Calculated properties

formula	space group	system	theory	result
β-quartz GeO2	-	-	DFT-PBEsol	electron effective mass 0.39 electron masses
Nb	Im-3m	-0.75% uniaxial strain along [001]	DFT-PBEsol	resistivity times mean free path, ρλ (in the basal plane) 3.852 10⁻¹⁶ Ω m²; resistivity times mean free path, ρλ (along c) 3.788 10⁻¹⁶ Ω m²; energy relative to the unstrained cell 0.542 meV/atom; uniaxial stress, positive in tension -1.260 GPa